Simulation summary

compound & space group & theory & volume of the unit cell [Å³] & number of atoms in the cell & volume per atom [Å³] \\
\hline
Sr$_{3}$Pb$_{5}$TeBr$_{14}$ & Imm2, no. 44 & HSE06+D3 & 1369 & 46 & 29.77 \\